Computed values

[r2SCAN] half-Heusler MgPtSb (F-43m): net magnetic moment = 0.00 μB/atom
[r²SCAN+rVV10] Sr2GaNbO6 (I4/mmm): density = 5.90 g/cm³, energy above competing phases = 12 meV/atom, cohesive energy = 6.11 eV/atom
[r2SCAN] cubic AcPd₃ (Pm-3m, cubic): formation energy = -0.75 eV/atom
[r2SCAN] tetragonal MgSe (magnesium selenide) (P4₂/mnm, tetragonal): density = 3.13 g/cm³, energy above competing phases = 30 meV/atom, cohesive energy = 3.56 eV/atom; vs experiment: MgSe (cubic): density 4.2 g/cm³; MgSe (phase not stated): cohesive energy 662 kJ/mol (heats of formation)
[r2SCAN] tetragonal YPd₂Si₂ (I4/mmm, tetragonal): resistivity at 300 K of a square wire 8 nm wide in r2SCAN = 15.6 μΩ cm
[r²SCAN+rVV10] rhombohedral TlPbCl₃ (thallium lead trichloride) (R3c, rhombohedral): calculated band gap = 3.72 eV
[r2SCAN] orthorhombic Zn₂PBr (Pna2₁, orthorhombic): volume = 23.5 Å³/atom
[HSE06] orthorhombic Cs₂BaF₄ (Cmmm, orthorhombic): calculated band gap = 7.17 eV
[DFT (r²SCAN)] rhombohedral MnSi(BO₃)₂ (R-3, rhombohedral), start: r²SCAN: band gap of the r2SCAN run from which G0W0 starts = 3.94 eV
[VASP (HSE06 on PBE+U geometries)] Sr in 1000 nm of Ga21In15N36, doped to 1e18 cm⁻³: level above the valence edge = 0.7757 eV, log10 of the SRH lifetime = -9.24 s, open-circuit voltage = 1.38 V, log10 of the dark current = -18.2 A/cm²
[PBE] trigonal AuPd₂AgSn₂ (P-3m1, trigonal), keeping the AuPd₂InSn₂ lattice: calculated band gap = 0.00 eV
[PBEsol] tetragonal InAl₂P₂As (I-4m2, tetragonal): formation energy = -0.40 eV/atom